## LaMgZnNbN4 [No. 1]
r2SCAN results
calculated Kane energy at the minimum direct band gap: 0.07 eV

## CdGaSbTe [No. 31], gap: HSE06, wavelength: 589, thickness: 500
r2SCAN results
calculated Kane energy at the minimum direct band gap: 4.94 eV